r2SCAN+rVV10 shifted to the HSE06 gap run on PbIn2I2Br2 (space group C2/m) finished: computed onset above band gap = 0.15 eV, onset of direct absorption at 10 per μm = 2.95 eV, direct absorption at 589 nm = 1.1 per μm, efficiency of an ideal solar cell 0.5 μm thick by direct absorption = 18.7 %
r2SCAN+rVV10 shifted to the HSE06 gap run on Ca5GaCl5 (space group C2/m) finished: computed onset above band gap = 0.22 eV, onset of direct absorption at 10 per μm = 1.47 eV, direct absorption at 589 nm = 27 per μm, efficiency of an ideal solar cell 0.5 μm thick by direct absorption = 25.9 %
r2SCAN+rVV10 shifted to the HSE06 gap run on Cs2RbTaTe4 (space group I-42m) finished: computed onset above band gap = 0.02 eV, onset of direct absorption at 10 per μm = 2.56 eV, direct absorption at 589 nm = 0.00 per μm, efficiency of an ideal solar cell 0.5 μm thick by direct absorption = 19.6 %
r2SCAN+rVV10 shifted to the HSE06 gap run on C21H14O2S (space group P2_1) finished: computed onset above band gap = 0.06 eV, onset of direct absorption at 10 per μm = 1.84 eV, direct absorption at 589 nm = 0.40 per μm, efficiency of an ideal solar cell 0.5 μm thick by direct absorption = 15.5 %
r2SCAN+rVV10 shifted to the HSE06 gap run on CsNaPtSb2 (space group Cmcm) finished: computed onset above band gap = 0.44 eV, onset of direct absorption at 10 per μm = 1.58 eV, direct absorption at 589 nm = 48 per μm, efficiency of an ideal solar cell 0.5 μm thick by direct absorption = 21.9 %
r2SCAN shifted to the HSE06 gap run on RbCO2N4 (space group C2/c) finished: computed onset above band gap = 0.00 eV, onset of direct absorption at 10 per μm = 3.37 eV, direct absorption at 589 nm = 0.00 per μm, efficiency of an ideal solar cell 0.5 μm thick by direct absorption = 12.7 %
r2SCAN shifted to the HSE06 gap run on KC3O3 (space group Fddd) finished: computed onset above band gap = 0.10 eV, onset of direct absorption at 10 per μm = 1.90 eV
r2SCAN+U+rVV10 shifted to the HSE06 gap run on Fe2InI6Cl2 (space group P1) finished: computed onset above band gap = 0.26 eV, onset of direct absorption at 10 per μm = 2.32 eV, direct absorption at 589 nm = 5.2 per μm, efficiency of an ideal solar cell 0.5 μm thick by direct absorption = 22.2 %